Computed values

Q: What does GGA-PBEsol give for HfZn<sub>2</sub>Sr<sub>4</sub>BaN<sub>6</sub> (P4/nmm)?
A: The modulus of rigidity is 33 GPa and the Young's modulus is 88 GPa.

Task: estimate the r²SCAN result for Al<sub>2</sub>Pt<sub>5</sub>Sr (Immm).
Answer: modulus of rigidity 60.1 GPa, Young's modulus 159 GPa, Poisson's ratio σ 0.32, ρ 13.1 g/cm^3, modulus of hydrostatic compression 144 GPa and universal anisotropy index A^U 0.37

Task: estimate the r²SCAN result for WB<sub>3</sub> (P6<sub>3</sub>/mmc).
Answer: modulus of rigidity 252 GPa and Young's modulus 589 GPa

Task: estimate the r²SCAN result for Sr4GaRuO8 (Cmmm).
Answer: modulus of rigidity 71.5 GPa, Young's modulus 181 GPa, Poisson's ratio σ 0.27, ρ 5.66 g/cm^3, modulus of hydrostatic compression 129 GPa and universal anisotropy index A^U 0.03

Task: estimate the r²SCAN result for SnGa<sub>3</sub>Pd<sub>4</sub>Y<sub>2</sub> (P-4m2).
Answer: modulus of rigidity 29.5 GPa, Young's modulus 81.5 GPa, Poisson's ratio σ 0.38, ρ 8.15 g/cm^3, modulus of hydrostatic compression 112 GPa and universal anisotropy index A^U 0.91

Measurements on In2HgS4 (Fd-3m) find a density of 5.815 g/cm³ (spinel, calculated from lattice parameter, X-ray density).
Task: estimate the r²SCAN result for In<sub>2</sub>HgS<sub>4</sub> (Fd-3m).
Answer: modulus of rigidity 22.9 GPa, Young's modulus 62.1 GPa, Poisson's ratio σ 0.36, ρ 5.66 g/cm^3, modulus of hydrostatic compression 72.3 GPa and universal anisotropy index A^U 2.1

Q: What does r²SCAN give for La3Au2Zn2Si4 (Immm)?
A: The modulus of rigidity is 54.9 GPa, the Young's modulus is 138 GPa, the Poisson's ratio σ is 0.26, the ρ is 7.53 g/cm^3, the modulus of hydrostatic compression is 93.5 GPa and the universal anisotropy index A^U is 0.14.

Task: estimate the r²SCAN result for AlSc<sub>3</sub> (P6<sub>3</sub>/mmc).
Answer: modulus of rigidity 46.3 GPa, Young's modulus 113 GPa, Poisson's ratio σ 0.22, ρ 3.07 g/cm^3, modulus of hydrostatic compression 67.5 GPa and universal anisotropy index A^U 0.02

Q: What does r²SCAN give for Ce4Rh4Si3 (C2/c)?
A: The modulus of rigidity is 35.0 GPa, the Young's modulus is 92.7 GPa, the Poisson's ratio σ is 0.32, the ρ is 8.05 g/cm^3, the modulus of hydrostatic compression is 86.7 GPa and the universal anisotropy index A^U is 0.83.

Q: What does r²SCAN give for In<sub>5</sub>CoGd (P4/mmm)?
A: The modulus of rigidity is 40.8 GPa, the Young's modulus is 103 GPa, the Poisson's ratio σ is 0.26, the ρ is 8.45 g/cm^3, the modulus of hydrostatic compression is 71.7 GPa and the universal anisotropy index A^U is 0.08.

Q: What does r²SCAN give for In<sub>3</sub>Zr<sub>7</sub>N<sub>2</sub> (Cmmm)?
A: The modulus of rigidity is 53.8 GPa, the Young's modulus is 142 GPa, the Poisson's ratio σ is 0.32, the ρ is 7.33 g/cm^3, the modulus of hydrostatic compression is 128 GPa and the universal anisotropy index A^U is 0.63.

Q: What does r²SCAN give for Zn<sub>8</sub>Zr<sub>3</sub>Hf (P3m1)?
A: The modulus of rigidity is 71.9 GPa, the Young's modulus is 179 GPa, the Poisson's ratio σ is 0.24, the ρ is 8.20 g/cm^3, the modulus of hydrostatic compression is 116 GPa and the universal anisotropy index A^U is 0.01.